Calculated properties

CrKCl2F [P4/mmm] was studied in r2SCAN+U, where its reflectance (450 nm) equals 5 %, its reflectance (550 nm) equals 16 %, its reflectance (633 nm) equals 14 % and its reflectance (650 nm) equals 13 %.